BaPbTeSe in P4/mmm by r2SCAN shifted to the HSE06 gap + SOC -> static index of refraction (electronic only) 3.80, high-frequency relative permittivity 14.4, n(589 nm) 4.31, long-wavelength birefringence 0.846, birefringence at 589 nm 0.250, photon energy at which the direct absorption coefficient reaches 1 μm⁻¹ 0.60 eV
Ag2CdGeCl6 in R3 by r2SCAN+rVV10 shifted to the HSE06 gap -> static index of refraction (electronic only) 2.06, high-frequency relative permittivity 4.23, n(589 nm) 2.13, long-wavelength birefringence 0.030, birefringence at 589 nm 0.034, Abbe number Vd 19
LaHO in P4/nmm by r2SCAN shifted to the HSE06 gap -> static index of refraction (electronic only) 2.05, high-frequency relative permittivity 4.22, n(589 nm) 2.11, long-wavelength birefringence 0.014, birefringence at 589 nm 0.019, Abbe number Vd 24
NiAs2O4 in P4_2/mbc by r2SCAN+U shifted to the HSE06 gap -> static index of refraction (electronic only) 2.00, high-frequency relative permittivity 3.98, n(589 nm) 2.05, long-wavelength birefringence 0.084, birefringence at 589 nm 0.093, Abbe number Vd 26